Within r2SCAN+U, CoAs2O4 (space group P42/mbc) is found to have a volume of the conventional unit cell of 397.0 Å³ and a number of formula units Z of 4.
Within r²SCAN, CoVWN4 (space group P-4m2) is found to have a volume of the conventional unit cell (Z = 4) of 296.8 Å³.
GaInAs2 (space group P3m1, No. 156) was studied in PBEsol, where its volume of the conventional unit cell equals 203.7 Å³, its number of formula units Z equals 2 and its volume per atom equals 25.47 Å³.
defect stannite zinc gallium selenide (space group I-42m, No. 121) was studied in LDA, where its volume of the conventional unit cell (14 atoms) equals 316.5 Å³.